First-principles data

tetragonal Sr5Se4S (I4/mmm) was studied in r²SCAN+rVV10, where its volume equals 29.8 Å³ per atom.

Within r2SCAN, YAu3Ga2 (C2/m) (remark: metallic, and in good metals electrons carry most of the heat) is found to have a bulk over shear modulus of 3.34, a longitudinal sound speed of 3.54 km/s, a transverse sound speed of 1.64 km/s, a mean sound speed of 1.85 km/s, a Debye temperature of 206 K and a minimum lattice thermal conductivity of 0.53 W/(m K).

rhombohedral LaMoN3 (lanthanum molybdenum nitride) (R3c) was studied in r2SCAN (remark: signs depend on the cell's orientation), where its electrons' part of the Pockels coefficient (r33) equals -4.71 pm/V, its electrons' part of the Pockels coefficient (r51) equals -1.61 pm/V, its electrons' part of the Pockels coefficient (r13) equals -1.12 pm/V and its electrons' part of the Pockels coefficient (r22) equals 0.02 pm/V.

Within r2SCAN, tetragonal Pd-Au-Zn compound PdAuZn (I4mm) (ε_biax = +1.5% in the (001) plane) is found to have a lowest optical phonon at the zone centre (negative if imaginary) of 95.55 cm⁻¹.

olivine-type LiScGeO4 was studied in r2SCAN, where its gap slope with pressure equals 20.7 meV/GPa, its calculated gap slope with log volume equals -2.16 eV, its calculated least direct gap slope with log volume equals -2.09 eV and its hydrostatic bulk modulus equals 104 GPa.

Within PBEsol, Eu3ScPt4 (P4/mmm) is found to have a net moment of 2.55 μB per atom.

NbB2 (10-11) (P6/mmm) on top of Cu (110) (Fm-3m) was studied in r²SCAN+rVV10, where its work of separation equals 3.01 J/m², its shortest distance across equals 2.00 Å and its contact potential equals -0.111 eV.

Within r²SCAN+rVV10, monoclinic Ag5MnTe6 (silver manganese telluride) (C2/m) is found to have an electrons per atom (filled shells, Ag 4d) of 9.8, a band centre from the Fermi level (filled shells, Ag 4d) of -4.52 eV, an electrons per atom (filled shells, Mn 3d) of 5.4, a band centre from the Fermi level (filled shells, Mn 3d) of -3.37 eV, an electrons per atom (filled shells, Te 5s) of 1.9 and a band centre from the Fermi level (filled shells, Te 5s) of -11.42 eV.

monoclinic Tl2ZnI4 (thallium zinc iodide) (P21) was studied in r²SCAN+rVV10, where its shear modulus equals 5.6 GPa, its Young's modulus equals 14.9 GPa, its Poisson ratio equals 0.34, its density equals 6.02 g/cm³, its hydrostatic bulk modulus equals 15.3 GPa and its universal anisotropy index equals 3.2.

Within r2SCAN, NaGe3P3 (Pmc21) (remark: signs depend on the cell's orientation) is found to have an electrons' part of the Pockels coefficient (r33) of 1.49 pm/V, an electrons' part of the Pockels coefficient (r13) of 0.25 pm/V, an electrons' part of the Pockels coefficient (r42) of -0.66 pm/V, an electrons' part of the Pockels coefficient (r51) of 0.29 pm/V and an electrons' part of the Pockels coefficient (r23) of -0.85 pm/V.

orthorhombic Sc-Hf-Al compound Sc5HfAl6 (Immm) was studied in r2SCAN, where its permittivity at 633 nm (ε1) equals -0.19 and its permittivity at 633 nm (ε2) equals 30.

Within r²SCAN+rVV10 with HSE06 band edges, the PbTiO3 (100) (P4mm)/GeS (100) (Pnma) heterojunction is found to have a valence offset (film less substrate) of -0.99 eV and a conduction offset (film less substrate) of 0.17 eV.

Within r2SCAN, LiSnF3 (R3m) is found to have an energy above hull of 17 meV/atom, a cohesive energy of 4.19 eV/atom, a density of 4.53 g/cm³ and a formation energy with spin-orbit coupling of -2.689 eV/atom.

FeOF (Pmc21) was studied in r²SCAN+U, where its energy above hull equals 4 meV/atom and its density equals 4.58 g/cm³. In the lab, FeOF (rutile, P42/mnm) shows a density of 4.56 g/cm³ (X-ray density, X-ray cell).

BaBeTiO4 (Cm) was studied in r2SCAN, where its energy above hull equals 72 meV/atom, its cohesive energy equals 6.34 eV/atom and its density equals 4.02 g/cm³.

tetragonal Y-Mg-Rh compound YMg3Rh4 (P4/mmm) was studied in r2SCAN, where its elastic constant (C11) equals 202 GPa, its elastic constant (C12) equals 74.5 GPa, its elastic constant (C13) equals 88.6 GPa, its elastic constant (C33) equals 196 GPa, its elastic constant (C44) equals 62.8 GPa and its elastic constant (C66) equals 53.8 GPa.

monoclinic Sr6Te2S3Se (C2) was studied in r²SCAN+D3(BJ)-ATM, where its hole mass (harmonic mean over directions) equals 0.505 m_e and its energy of mixing from Sr6S5Se and Sr6Te5Se in the C2/m structure equals 40.33 meV/atom.

half-Heusler ErNiSb (F-43m) was studied in r2SCAN (remark: signs depend on the cell's orientation), where its piezoelectric strain coefficient (d14) equals 5.7 pC/N.

Within r2SCAN, triclinic TbWO4Br (P-1) is found to have a hydrostatic bulk modulus of 46.5 GPa.

monoclinic Cu2NiO2 (copper nickel oxide) (C2/c) was studied in r²SCAN+U (remark: without scattering by spins), where its lattice thermal conductivity along a at 300 K by the Boltzmann equation in r2SCAN+U equals 4.55 W/(m K), its lattice thermal conductivity along b at 300 K by the Boltzmann equation in r2SCAN+U equals 3.21 W/(m K), its lattice thermal conductivity along c at 300 K by the Boltzmann equation in r2SCAN+U equals 6.81 W/(m K), its lattice thermal conductivity in its best direction at 300 K by the Boltzmann equation in r2SCAN+U equals 8.80 W/(m K) and its mean lattice thermal conductivity with one isotope of each element at 300 K by the Boltzmann equation in r2SCAN+U equals 5.58 W/(m K).

Within r2SCAN, Fe4Ni3Pt2 (Imm2) is found to have a density of 11.70 g/cm³, a mean distance to the nearest neighbour of 2.522 Å, a lattice constant a of 3.600 Å, a lattice constant b of 7.964 Å, a lattice constant c of 7.820 Å and a mean distance from the Ni site to its 12 nearest neighbours of 2.579 Å.

monoclinic RbPb2MoF8 (rubidium lead molybdenum fluoride) (P2/m) was studied in r²SCAN+U, where its calculated band gap equals 3.48 eV.

Within r²SCAN+U, rhombohedral Mn3TeO6 (R-3) (T = 300 K) is found to have a lattice thermal conductivity of 3.7 W/(m K), an isotopically pure lattice thermal conductivity of 3.8 W/(m K), a lattice thermal conductivity in 100 nm grains of 2.8 W/(m K), a lattice thermal diffusivity of 1.4 mm²/s, an isochoric heat capacity of 2.67 MJ/(m³ K) and a heat capacity weighted anharmonic linewidth percent of frequency of 3.2.

monoclinic Mg-In-Ga compound Mg5In5Ga2 (C2/m) was studied in r2SCAN, where its elastic constant (C11) equals 60.6 GPa, its elastic constant (C12) equals 40.9 GPa, its elastic constant (C13) equals 40.1 GPa, its elastic constant (C22) equals 74.6 GPa, its elastic constant (C23) equals 34.3 GPa and its elastic constant (C33) equals 72.6 GPa.

Within r²SCAN+rVV10 with HSE06 band edges, Rh(111) on ZrSiO4(101) (zircon structure) is found to have an electron barrier of 3.50 eV.

Within r²SCAN+rVV10, BiScS2 (P1) is found to have a mean electron mass of 0.53 electron masses.

Within r2SCAN, orthorhombic MoGaGe (molybdenum gallium germanide) (Fdd2) is found to have a resistivity times mean free path along worst axis of 15.7 ×10⁻¹⁶ Ω m².

Within SevenNet-l3i5+D3(BJ) (machine-learned potential), orthorhombic K2Cu2TiSe4 (potassium copper titanium selenide) (C222) (remark: without LO-TO splitting) is found to have a top optical phonon of 316 cm⁻¹.

Within r2SCAN, Ta5Co4P4 (I4/m) is found to have a largest spin moment within a sphere of 0.85 μB.

orthorhombic Ti-Ta-Al compound TiTaAl (Pnma) was studied in r2SCAN (remark: metallic, and in good metals electrons carry most of the heat), where its bulk over shear modulus equals 2.05, its longitudinal sound speed equals 5.39 km/s, its transverse sound speed equals 2.93 km/s, its mean sound speed equals 3.27 km/s, its Debye temperature equals 380 K and its minimum lattice thermal conductivity equals 0.95 W/(m K).

Within r²SCAN+rVV10, chalcopyrite ZnSnP2 (I-42d) is found to have a volume of 22.4 Å³ per atom.

Within r2SCAN, a V_N^0 center in cubic Nb3Al2N (niobium aluminum nitride) (P4132) (N-rich) is found to have a unrelaxed formation energy of 3.47 eV and a change of net moment of 0.0 μB.